Calculated properties

pyrite-type CdS2 (Pa-3)
functional: the study of doping limits (r²SCAN+rVV10, against HSE06's band edges)
n-type doping limit below the conduction-band bottom: 1.19 eV
p-type doping limit above the valence-band top: -0.82 eV
higher doping limit: 1.19 eV